Computed values

compound  symmetry  functional  remark  total spin moment [μB/formula unit]
Zr₂ScIr₆Co₃  C2/m, No. 12  HSE06  doubtful: it relaxed to a cell whose proportions differ from the given one's by over 8%; another spin order may be lower  8.55